{"compound": "LaNbNi2Sn2", "space_group": "No. 31", "method": "DFT (r2SCAN)", "calculated least direct gap with spin-orbit coupling [eV]": 0.42}